[SevenNet-0 (machine-learned potential)] FeRuRhGe (F-43m): unit cell volume (Z = 4) = 219.9 Å³
[r2SCAN+D3(BJ)] Bi2S2Se (R-3m): unit-cell volume (hexagonal axes) = 406.3 Å³, number of atoms in the cell = 15, volume per atom = 27.08 Å³
[GGA-PBE] RhCuAl2 (Fm-3m): unit cell volume (Z = 4) = 217.5 Å³
[r2SCAN+rVV10] CdGe2S4 (I-4): unit-cell volume = 318.5 Å³, number of formula units Z = 2
[r2SCAN+rVV10] InSe (I4/mmm): cell volume (Z = 4) = 196.9 Å³
[HSE06+D3] AgInSnSe4 (I-4): unit cell volume = 373.9 Å³, number of atoms in the cell = 14
[SevenNet-l3i5 (machine-learned potential)] Fe3Pt2Ni (P3m1): unit cell volume = 81.78 Å³, number of formula units Z = 1, volume per atom = 13.63 Å³
[r2SCAN meta-GGA] ThZnPN (P4/nmm): volume of the unit cell = 144.3 Å³, number of atoms in the cell = 8, volume per atom = 18.04 Å³